* SrScZrPt2 in I-4m2: DFT (r2SCAN) stiffness coefficient c11 128 GPa, stiffness coefficient c12 89.3 GPa, stiffness coefficient c13 76.0 GPa, stiffness coefficient c33 122 GPa, stiffness coefficient c44 28.0 GPa, stiffness coefficient c66 41.8 GPa
* C12H18N2O3S in P-1: r2SCAN+rVV10 stiffness coefficient c44 8.8 GPa, stiffness coefficient c55 6.3 GPa, stiffness coefficient c66 4.0 GPa, stiffness coefficient c14 0.3 GPa, stiffness coefficient c15 4.0 GPa, stiffness coefficient c16 1.4 GPa
* V2Mn3Ga in Cmmm: DFT (r2SCAN) stiffness coefficient c44 108 GPa, stiffness coefficient c55 103 GPa, stiffness coefficient c66 47.6 GPa
* ordered Ba0.8Sr0.2S in Immm: r2SCAN+rVV10 stiffness coefficient c44 19.8 GPa, stiffness coefficient c55 45.6 GPa, stiffness coefficient c66 19.7 GPa
* C3H3CuN2 in P21/c: r2SCAN+rVV10 stiffness coefficient c46 -5.5 GPa
* V2W2Cr in C2/m: DFT (r2SCAN) stiffness coefficient c46 -15.9 GPa
* Pd2Cu7 in P-31m: DFT (r2SCAN) stiffness coefficient c11 258 GPa, stiffness coefficient c12 132 GPa, stiffness coefficient c13 111 GPa, stiffness coefficient c33 281 GPa, stiffness coefficient c44 50.3 GPa, stiffness coefficient c15 27.1 GPa
* SrIrGa2 in Cmcm: DFT (r2SCAN) stiffness coefficient c11 141 GPa, stiffness coefficient c12 27.5 GPa, stiffness coefficient c13 81.3 GPa, stiffness coefficient c22 90.3 GPa, stiffness coefficient c23 36.1 GPa, stiffness coefficient c33 108 GPa
* Ti4WIn3 in P4/mmm: DFT (r2SCAN) stiffness coefficient c11 178 GPa, stiffness coefficient c12 90.8 GPa, stiffness coefficient c13 91.5 GPa, stiffness coefficient c33 126 GPa, stiffness coefficient c44 81.6 GPa, stiffness coefficient c66 62.3 GPa
* Zr9O2N4 in P-3c1: DFT (r2SCAN) stiffness coefficient c11 365 GPa, stiffness coefficient c12 113 GPa, stiffness coefficient c13 119 GPa, stiffness coefficient c33 358 GPa, stiffness coefficient c44 114 GPa, stiffness coefficient c14 4.8 GPa
* Sc2TiO5 in Cmc21: DFT (r2SCAN) stiffness coefficient c44 87.7 GPa, stiffness coefficient c55 85.7 GPa, stiffness coefficient c66 35.8 GPa
* Nb5V3S20 in Cm: r2SCAN+rVV10 stiffness coefficient c44 33.1 GPa, stiffness coefficient c55 21.6 GPa, stiffness coefficient c66 27.5 GPa, stiffness coefficient c15 9.1 GPa, stiffness coefficient c25 4.1 GPa, stiffness coefficient c35 12.2 GPa
* C4H8CuF2N2O2 in P21/c: r2SCAN+rVV10 stiffness coefficient c11 32.0 GPa, stiffness coefficient c12 13.7 GPa, stiffness coefficient c13 7.8 GPa, stiffness coefficient c22 37.9 GPa, stiffness coefficient c23 19.3 GPa, stiffness coefficient c33 29.7 GPa
* La2PtIn3 in P63/mmc: DFT (r2SCAN) stiffness coefficient c11 126 GPa, stiffness coefficient c12 50.4 GPa, stiffness coefficient c13 53.6 GPa, stiffness coefficient c33 134 GPa, stiffness coefficient c44 40.9 GPa
* TaNbMoCr in F-43m: DFT (r2SCAN) stiffness coefficient c11 341 GPa, stiffness coefficient c12 115 GPa, stiffness coefficient c44 71.1 GPa
* Th6Mg23 in Fm-3m: DFT (r2SCAN) stiffness coefficient c11 74.1 GPa, stiffness coefficient c12 32.6 GPa, stiffness coefficient c44 36.7 GPa